According to HSE06 hybrid DFT, BaCaGe (P4/nmm, #129) has a computed least direct gap of 0.42 eV.
When GeO2 (rutile, P42/mnm) is measured, the optical gap is 5.35 eV (direct-allowed transition). When GeO2 (tetragonal, P42/mnm) is measured, the density is 6.239 g/cm³ (298 K). At the HSE06 hybrid DFT level, germanium oxide (P-31m, #162) shows a computed least direct gap of 3.21 eV and a density of 6.37 g/cm³.
According to HSE06 hybrid DFT, CsKF2 (Fd-3m) has a computed least direct gap of 7.50 eV and a density of 3.72 g/cm³.
At the HSEsol level, NaCuS (Pnma) shows a computed least direct gap of 1.12 eV, a density of 3.25 g/cm³ and an energy above competing phases of 51 meV/atom.
According to HSE06 hybrid DFT, Cs₂H₅NaPt (P4/mmm, #123) has a computed least direct gap of 2.56 eV.
At the HSE06 hybrid DFT level, LiNbBr6 (R-3) shows a computed least direct gap of 2.21 eV.
According to HSE06 hybrid DFT, Ca₃GeS₄ (R3m, #160) has a computed least direct gap of 1.54 eV.
According to HSE06 hybrid DFT, AlAs₂Na₃ (Ibam, #72) has a computed least direct gap of 1.82 eV.
At the HSE06 hybrid DFT level, F₈ThTi (Amm2, #38) shows a computed least direct gap of 5.44 eV.
At the HSE06 hybrid DFT level, Cs2Te5 (Cmcm) shows a computed least direct gap of 1.07 eV, a computed band gap with spin-orbit coupling of 0.97 eV and a density of 4.91 g/cm³.
According to r2SCAN+U+rVV10, AgBr₃Co (R3c, #161) has a computed least direct gap of 2.05 eV.
At the HSE06 hybrid DFT level, Na2RaAs2 (I4/mmm) shows a computed least direct gap of 0.49 eV, a density of 4.99 g/cm³ and an energy above competing phases of 6 meV/atom.
According to r2SCAN meta-GGA, AlAsCa₂O₆ (P2₁/c, #14) has a computed least direct gap of 3.59 eV.
At the HSE06 hybrid DFT level, NbO₄Tl (P2/c, #13) shows a computed least direct gap of 3.68 eV.
According to r2SCAN meta-GGA, H₆IrLi₂Tl (R3m, #160) has a computed least direct gap of 3.55 eV.
According to r2SCANh, F₃InSn (P4mm, #99) has a computed least direct gap of 4.34 eV and a density of 4.53 g/cm³.
At the r2SCAN meta-GGA level, C₁₅KN₁₅Pt₇ (C2, #5) shows a computed least direct gap of 3.22 eV.
According to r2SCAN+U, Na2Pb4V2O9 (C2) has a computed least direct gap of 0.85 eV.
At the HSE06 hybrid DFT level, trirutile-type LiMoNbO₆ shows a computed least direct gap of 3.54 eV.
According to r2SCAN+rVV10, BaMgHg2S4 (I222) has a computed least direct gap of 2.16 eV.
According to HSE06 hybrid DFT, AgCs₃Te₂ (Cmcm, #63) has a computed least direct gap of 1.85 eV.
According to HSE06 hybrid DFT, β-cadmium(II) oxalate has a computed least direct gap of 5.21 eV.
When Mo2RuSe4 (Chevrel phase, R-3) is measured, the band gap is 1.3 eV. At the HSE06 hybrid DFT level, Mo₂RuSe₄ (P-1, #2) shows a computed least direct gap of 0.92 eV.
At the r2SCAN+U level, AlCrO₄Zn (Imma, #74) shows a computed least direct gap of 3.60 eV.